According to CAM-B3LYP, Li4Co7O16 (P21) has a unit-cell volume (Z = 2) of 513.2 Å³.
At the DFT (PBEsol) level, AgInI<sub>4</sub> (#82) shows a unit-cell volume of 483.2 Å³, a number of formula units Z of 2 and a volume per atom of 40.27 Å³.
At the DFT-LDA level, In<sub>2</sub>Ga<sub>2</sub>PAs<sub>3</sub> (#160) shows a unit-cell volume (hexagonal axes, 24 atoms) of 581.8 Å³ and a volume per atom of 24.24 Å³.
At the DFT-LDA level, As2STe2 (R3m) shows a unit-cell volume (hexagonal axes) of 357.4 Å³ and a number of formula units Z of 3.